Simulation summary

Within DFT-PBEsol, a neutral Cu interstitial in BeY3CrS7 [P63] (24-atom cell) (remark: not the ground state; doubtful: the moment doesn't fit the electron count, so bands are partly filled on this k-mesh) is found to have a net spin moment of the cell of 5.445 μB and a largest spin moment on one atom of 2.414 μB. Within SevenNet-l3i5+D3(BJ) (machine-learned potential), Al3B3As4Sb2 [P3m1] (+1.5% biaxial strain in the (0001) plane, other dimensions held) is found to have a lowest optical phonon at the zone centre (negative if imaginary) of 34.54 cm⁻¹. cadmium(II) selenide [P63/mmc, hexagonal] was studied in WC, where its computed band gap equals 0.00 eV. Experimentally, CdSe (hexagonal, P63mc) has a band gap of 1.8 eV. Within hybrid DFT (HSE06), F on Te's site in Sb2Te2S [R-3m] is found to have a transition level above valence band (+1/0) of 0.46 eV and a transition level below conduction band (+1/0) of 0.00 eV. Holes in LuHCl [R-3m, rhombohedral] was studied in HSE06+SOC, where its Seebeck coefficient at 300 K (doping 1e+18 per cm³) equals -21 μV/K, its Seebeck coefficient at 300 K (doping 1e+19 per cm³) equals -21 μV/K, its Seebeck coefficient at 300 K (doping 1e+20 per cm³) equals -19 μV/K and its Seebeck coefficient at 300 K (doping 1e+21 per cm³) equals 6 μV/K. Cu2FeO4 (copper iron oxide) [Imma, orthorhombic] was studied in r2SCAN+U, where its nearest neighbours (Cu–O) equals 1.93 Å and its nearest neighbours (Fe–O) equals 2.00 Å. HfSnS3 (hafnium tin sulfide) [Pnma, orthorhombic] was studied in r2SCAN+rVV10, where its energy above hull equals 0.0 meV/atom, its cohesive energy equals 5.18 eV/atom, its density equals 5.52 g/cm³ and its formation energy with spin-orbit coupling equals -1.298 eV/atom. In the lab, it shows a density of 5.578 g/cm³ (orthorhombic, calculated from X-ray cell). SnZrSSe3 [P3m1, trigonal] was studied in HSE06+D3(BJ), where its computed smallest direct gap equals 1.880 eV.